C15H17N3 (P-1); r²SCAN+rVV10; density of states effective mass for electrons: 7.0 m0; effective density of states for electrons at T = 300 K: 4.7e+20 cm⁻³; energy of the next conduction band above the lowest one: 0.01 eV; hole effective mass m_p*: 11 m0; hole density-of-states effective mass: 10 m0; valence band effective density of states N_v at 300 K: 8.4e+20 cm⁻³
triclinic Bi3In4S10 (P-1), v_{Bi} center, 2i position, fractional coordinates 0.08, 0.25, 0.12; HSE06 (remark: further charges may be stable); trap level E_t − E_v (+3/+1): 0.35 eV; trap depth E_c − E_t (+3/+1): 1.23 eV; trap level E_t − E_v (+1/−1): 0.65 eV; trap depth E_c − E_t (+1/−1): 0.93 eV
andalusite (Al2SiO5), n-type conduction; HSE06 + SOC; 600 K Seebeck coefficient when doped to 1e+18 carriers per cubic centimeter: -482 μV/K; 600 K Seebeck coefficient when doped to 1e+19 carriers per cubic centimeter: -287 μV/K; 600 K Seebeck coefficient when doped to 1e+20 carriers per cubic centimeter: -116 μV/K
hexagonal CoSn (P63/mmc); r2SCAN; density of states at the Fermi level: 0.51 per eV per atom